At the r2SCAN+rVV10 level, AlKGeSe3 [No. 11] shows a V_zz(K) of -1.66 ×10²¹ V/m², a quadrupole asymmetry parameter for potassium of 0.23, an absolute value of eQV_zz/h at the potassium nucleus of 2.42 MHz, a highest nuclear quadrupole resonance frequency of potassium of 1.22 MHz, a V_zz(Al) of 0.28 ×10²¹ V/m² and a quadrupole asymmetry parameter for aluminum of 0.58.

At the r2SCAN meta-GGA level, BaPt2S4 [P21/m] (at 600 K) shows a median group velocity v_g of the heat carriers in the direction of maximum thermal conductivity of 1.5 km s⁻¹ and a median relaxation time of heat-carrying phonons along the highest-κ direction of 4.0 ps.